Computed values

formula	space group	functional	resistivity times mean free path along worst axis [×10⁻¹⁶ Ω m²]
Mg6In5Bi	Cmmm, No. 65	r2SCAN	12.0
Sr2Au4Ga3Si	P-4m2, No. 115	r2SCAN	69.4
Sr2CaInO	P4/mmm, No. 123	r²SCAN+rVV10	43.4
Rh2InSi	P4/mmm	r2SCAN	17.1
ordered Ba0.4Ca0.6AlSi	P-6m2, No. 187	r2SCAN	66.8
SrPdZn4	Pmma, No. 51	r2SCAN	25.2
Mg5Zr	P-1, No. 2	r2SCAN	18.2
Sc5Rh6In	Immm, No. 71	r2SCAN	30.3
YAuGa	C2/m, No. 12	r2SCAN	24.9
HfTiGe	P-62m, No. 189	r2SCAN	59.0
Ag2Au3	P4/m, No. 83	r2SCAN	11.2
Ba3Ag2In4	C2/m, No. 12	r2SCAN	43.0